La2BiOF (No. 119); DFT-r2SCAN; ΔE_f -2.95 eV atom⁻¹
scandium niobium oxide (ScNb3O6) (No. 148); DFT-HSE06; ΔE_f -2.76 eV atom⁻¹
intermetallic TaCoGa (No. 189); DFT-r2SCAN; ΔE_f -0.30 eV atom⁻¹
NaCu2TeCl8 (P-1); r2SCAN+U+rVV10; ΔE_f -0.91 eV atom⁻¹
CaBi2GeO6 (R3); DFT-r2SCAN; ΔE_f -1.87 eV atom⁻¹
titanium manganese ruthenium boride (Ti9Mn2Ru18B8) (No. 127); DFT-r2SCAN; ΔE_f -0.63 eV atom⁻¹
V3As2Se3 (No. 2); r2SCAN+rVV10; ΔE_f -0.75 eV atom⁻¹
V4O7F5 (No. 1); r2SCAN+U; ΔE_f -2.56 eV atom⁻¹
tantalum titanium nitride (TaTiN2) (No. 189); DFT-PBEsol; ΔE_f -1.46 eV atom⁻¹
YbCl2 (Pbca); optB88-vdW; ΔE_f -2.54 eV atom⁻¹ [experiment: formation enthalpy -191.1 kcal/mol, or -2.762 eV/atom (298 K)]
Sc4Sb3Se (Cmmm); DFT-r2SCAN; ΔE_f -1.29 eV atom⁻¹
ordered Hg0.75Zn0.25S (No. 38), Ima2 ordered phase; PET-OMat-S (machine-learned potential); ΔE_f -0.28 eV atom⁻¹
lanthanum copper oxide (LaCu2O4) (No. 88); DFT-r2SCAN; ΔE_f -1.85 eV atom⁻¹
intermetallic CaYIn6 (No. 123); DFT-r2SCAN; ΔE_f -0.47 eV atom⁻¹
barium neptunium hafnium oxide (Ba2NpHfO6) (No. 12); DFT-r2SCAN; ΔE_f -3.53 eV atom⁻¹
NpH2Br6 (No. 58); r2SCAN+rVV10; ΔE_f -0.98 eV atom⁻¹